Simulation summary

LaYAsSb (R3m), neutral Y on the La site, 28-atom supercell, referenced to the pure elements | PBEsol | formation energy: 0.09 eV
InGa$_5$P$_6$ (P2), neutral Ga-site vacancy (site 1 of 3), 24-atom supercell, referenced to the pure elements | HSE06 (remark: doubtful: it includes the strain energy of another functional's geometry) | formation energy: 5.22 eV
Y$_4$Ag$_3$Ga (R$\bar{3}$m), neutral Ag-site vacancy (site 1 of 2), 32-atom supercell, referenced to the pure elements | MACE-MPA-0 (machine-learned potential) | formation energy: 1.47 eV
ScCr$_6$Ge$_6$ (Amm2), neutral Ge-site vacancy, Wyckoff 4e, x = 0.5, y = 0.16, z = 0.51, germanium-rich growth conditions | r²SCAN | formation energy: 2.08 eV
NbNi$_2$Si$_2$ (I4/mmm), neutral Nb on the Ni site, 25-atom supercell, referenced to the pure elements | HSE06 (remark: doubtful: it includes the strain energy of another functional's geometry) | formation energy: 2.49 eV
Y6AlTe2 (P-62m), neutral Te-on-Y antisite (11-fold site), 27-atom cell, from the pure elements | PBEsol | formation energy: -1.64 eV
NbCr (Pm-3m), neutral Cr-on-Nb antisite, 32-atom cell, Cr-rich | LDA (remark: doubtful: it includes the strain energy of another functional's geometry) | formation energy: 0.99 eV
MgPb$_3$Sn$_2$Te$_6$ (P$\bar{1}$), neutral Sn on the Te site (next to 2 Mg, 3 Pb and 1 Sn), 36-atom supercell, referenced to the pure elements | optB86b-vdW (remark: doubtful: it includes the strain energy of another functional's geometry) | formation energy: 2.08 eV
Hf3Rh4In (R-3m), neutral Hf-on-Rh antisite (8-fold site), 32-atom cell, from the pure elements | PBEsol | formation energy: 2.47 eV
Ba3HfFe2O9 (P-3m1), neutral O vacancy (next to 1 Fe and 1 Hf), 30-atom cell, from the pure elements | r²SCAN | formation energy: 2.47 eV
TiAl$_2$ (I4/mmm), neutral Ti-site vacancy, 27-site supercell, μ_Ti at the Ti-rich limit | rSCAN (remark: doubtful: it includes the strain energy of another functional's geometry) | formation energy: 1.97 eV
GaAl$_2$N$_3$ (C2/m), neutral Ga on the Al site (site 2 of 2), 48-atom supercell, referenced to the pure elements | HSE06 | formation energy: 2.61 eV
Y$_3$Ni$_4$B$_4$C$_3$ (I4/mmm), neutral B-site vacancy, Wyckoff 4e, x = 0, y = 0, z = 0.14, boron-rich growth conditions | r²SCAN | formation energy: 1.99 eV
thoreaulite (SnTa$_2$O$_6$), neutral O-site vacancy, at (0.07, 0.08, 0.59), Wyckoff 8f, μ_O at the O-rich limit | r²SCAN | formation energy: 5.54 eV
ordered Mg$_{0.5}$Cd$_{0.5}$Se (I$\bar{4}$2d), neutral Mg-site vacancy, under magnesium-rich conditions | r2SCAN+rVV10 | formation energy: 5.41 eV
Zr$_8$C$_4$O$_3$ (C2/m), neutral Zr-site vacancy (next to 3 C and 2 O), 30-atom supercell, referenced to the pure elements | PET-MAD-S 1.6 (machine-learned potential) | formation energy: 3.79 eV